Simulation summary

orthorhombic Cu3AuSr4 (Pmm2) by PET-OMat-S (machine-learned potential) -> unit-cell volume (8 atoms) 230.7 Å³
fluorite-type Al2Pt (Fm-3m) by MACE-MPA-0 (machine-learned potential) -> unit cell volume 208.8 Å³, number of atoms in the cell 12
rhombohedral AlTi2ScO6 (R3) by DFT (r2SCAN) -> unit-cell volume (hexagonal axes, 30 atoms) 310.6 Å³, volume per atom 10.35 Å³
K2LiFeCl6 (Fm-3m) by r2SCAN+U -> unit cell volume 954.0 Å³, number of atoms in the cell 40
Pd2Ni2GeSi3 (Pm) by DFT (PBEsol) -> unit cell volume (8 atoms) 108.4 Å³, volume per atom 13.55 Å³
MgAuBi (P4/nmm) by PBE+D4 -> unit-cell volume (6 atoms) 143.4 Å³
tetragonal Hg3SeTe2 (I-4m2) by DFT (LDA) -> cell volume (Z = 2) 369.4 Å³, volume per atom 30.78 Å³
tetragonal Co5Fe4Mn (P4/mmm) by DFT (r2SCAN) -> unit-cell volume (Z = 1) 115.1 Å³
wurtzite AlAs by DFT (PBE) -> cell volume 94.22 Å³, number of atoms in the cell 4
tetragonal Bi2ZnSr (I4/mmm) by DFT (r2SCAN) -> unit cell volume (16 atoms) 479.8 Å³
monoclinic Nb3Hf (P2/m) by MACE-MPA-0 (machine-learned potential) -> unit cell volume (Z = 1) 76.80 Å³
ε1-Cu3Ge (Pmmn) by DFT (r2SCAN) -> unit-cell volume (Z = 2) 98.96 Å³
C14H13CuN3OS (P-1) by r2SCAN+rVV10 -> volume of the unit cell 647.5 Å³, number of formula units Z 2, volume per atom 9.810 Å³
trigonal Si2GeSn (P3m1) by SevenNet-l3i5 (machine-learned potential) -> volume of the conventional unit cell 98.65 Å³, number of formula units Z 1
CoAg (R-3m) by EAM (force field) -> cell volume (hexagonal axes, 6 atoms) 85.78 Å³
tetragonal ZnAuZrSc (P4mm) by DFT (PBEsol) -> unit cell volume (4 atoms) 73.69 Å³
tetragonal Fe5Si3 (I4/mcm) by DFT (r2SCAN) -> volume of the unit cell 362.2 Å³, number of formula units Z 4, volume per atom 11.32 Å³
Cs2RbGdCl6 (P21/c) by r2SCAN+rVV10 -> volume of the conventional unit cell (20 atoms) 714.6 Å³
La2BiSb (P4/mmm) by DFT (PBEsol) -> unit cell volume (4 atoms) 137.4 Å³, volume per atom 34.35 Å³
NiFeHfO5 (P21/c) by r2SCAN+U+rVV10 -> conventional cell volume 656.0 Å³, number of atoms in the cell 64
bismite (Bi2O3) by HSE06+D3 -> volume of the conventional unit cell (20 atoms) 318.2 Å³, volume per atom 15.91 Å³
C5H13Cl3N2Mn (P21) by rVV10 -> cell volume V (48 atoms) 524.0 Å³, volume per atom 10.92 Å³
monoclinic SnMgN2O8 (C2/m) by DFT (r2SCAN) -> volume of the unit cell 243.8 Å³, number of atoms in the cell 24
cubic Zn4FeHf (F-43m) by DFT (r2SCAN) -> volume of the unit cell (Z = 4) 334.2 Å³
cubic ZnMo3 (Pm-3n) by PET-OMat-S (machine-learned potential) -> unit-cell volume (Z = 2) 121.4 Å³, volume per atom 15.17 Å³
orthorhombic TiCrCuTe4 (Ima2) by DFT (PBEsol) -> unit-cell volume (Z = 4) 683.6 Å³
cubic CuLa (Pm-3m) by DFT (r2SCAN) -> unit cell volume 48.58 Å³, number of formula units Z 1
monoclinic Au5RhZr6 (C2/m) by DFT (r2SCAN) -> unit cell volume 464.9 Å³, number of atoms in the cell 24
C10H10BrF6N2P (P21/c) by r2SCAN+rVV10 -> cell volume 645.0 Å³, number of formula units Z 2
orthorhombic GaCo2Sr (Pmmn) by MACE-MPA-0 (machine-learned potential) -> unit cell volume (Z = 2) 162.6 Å³
rhombohedral AlAuNi2Sb2 (R3m) by MACE-MPA-0 (machine-learned potential) -> unit-cell volume (hexagonal axes, Z = 3) 329.8 Å³
hexagonal Ni3Ru3Ge2Si (P-62m) by DFT (PBEsol) -> cell volume (Z = 1) 110.8 Å³, volume per atom 12.31 Å³